PBEsol run on Cd2PI [R3m] finished: volume of the unit cell (hexagonal axes) = 368.9 Å³, number of atoms in the cell = 12